Within HSE06 with spin–orbit coupling, the In0.6875Al0.0625Ga0.25As/In0.5Al0.25Ga0.25As0.875Sb0.125 heterojunction grown on InP(001) is found to have a conduction band lineup (In0.5Al0.25Ga0.25As0.875Sb0.125 measured from In0.6875Al0.0625Ga0.25As) of 0.282 eV, a valence band lineup (In0.6875Al0.0625Ga0.25As measured from In0.5Al0.25Ga0.25As0.875Sb0.125) of -0.0483 eV, a computed band gap of In0.6875Al0.0625Ga0.25As of 0.578 eV and a computed band gap of In0.5Al0.25Ga0.25As0.875Sb0.125 of 0.812 eV.

the La0.5Y0.5Al0.25In0.75O3/BaTi0.75Sn0.25O3 heterojunction grown on La0.5Y0.5Al0.25In0.75O3(001) was studied in a dielectric-dependent hybrid with spin–orbit coupling (remark: this method failed a lab check: barrier for electrons), where its conduction band lineup (BaTi0.75Sn0.25O3 measured from La0.5Y0.5Al0.25In0.75O3) equals -1.879 eV.

the In0.875Ga0.125As0.5625Sb0.4375/InSb0.5625As0.4375 heterojunction grown on GaSb(001) was studied in HSE06 with spin–orbit coupling (remark: a layer has next to no gap), where its conduction band lineup (InSb0.5625As0.4375 measured from In0.875Ga0.125As0.5625Sb0.4375) equals 0.055 eV, its valence band lineup (In0.875Ga0.125As0.5625Sb0.4375 measured from InSb0.5625As0.4375) equals -0.137 eV, its computed band gap of In0.875Ga0.125As0.5625Sb0.4375 equals 0.098 eV and its computed band gap of InSb0.5625As0.4375 equals 0.017 eV.

Within a dielectric-dependent hybrid with spin–orbit coupling, β-Al0.5In0.25Ga1.25O3/β-Al0.5In0.5GaO3 on β-Ga2O3(010) is found to have a conduction band lineup (β-Al0.5In0.5GaO3 measured from β-Al0.5In0.25Ga1.25O3) of -0.346 eV, a computed band gap of β-Al0.5In0.25Ga1.25O3 of 5.172 eV and a computed band gap of β-Al0.5In0.5GaO3 of 4.691 eV.

Within HSE06 with spin–orbit coupling, the ZnSe/Ge0.96875Si0.03125 heterojunction grown on GaAs(110) (remark: this method failed a lab check: barrier for electrons) is found to have a conduction band lineup (Ge0.96875Si0.03125 measured from ZnSe) of -0.0414 eV.

Within HSE06 with spin–orbit coupling, the Al0.25Ga0.75As0.8125Sb0.1875/Al0.25Ga0.75As0.5625Sb0.4375 heterojunction grown on GaAs(001) is found to have a conduction band lineup (Al0.25Ga0.75As0.5625Sb0.4375 measured from Al0.25Ga0.75As0.8125Sb0.1875) of 0.0928 eV, a valence band lineup (Al0.25Ga0.75As0.8125Sb0.1875 measured from Al0.25Ga0.75As0.5625Sb0.4375) of -0.335 eV, a computed band gap of Al0.25Ga0.75As0.8125Sb0.1875 of 1.37 eV and a computed band gap of Al0.25Ga0.75As0.5625Sb0.4375 of 1.13 eV.

Within HSE06 with spin–orbit coupling, the GaSb/Al0.8125In0.1875Sb heterojunction grown on GaSb(001) is found to have a conduction band lineup (Al0.8125In0.1875Sb measured from GaSb) of 0.413 eV, a valence band lineup (GaSb measured from Al0.8125In0.1875Sb) of 0.305 eV, a computed band gap of GaSb of 0.589 eV and a computed band gap of Al0.8125In0.1875Sb of 1.307 eV.

Within HSE06 with spin–orbit coupling, the Ga0.3125In0.6875P/Ga0.8125In0.1875As heterojunction grown on GaAs(001) is found to have a conduction band lineup (Ga0.8125In0.1875As measured from Ga0.3125In0.6875P) of -0.176 eV, a valence band lineup (Ga0.3125In0.6875P measured from Ga0.8125In0.1875As) of -0.460 eV, a computed band gap of Ga0.3125In0.6875P of 1.670 eV and a computed band gap of Ga0.8125In0.1875As of 1.035 eV.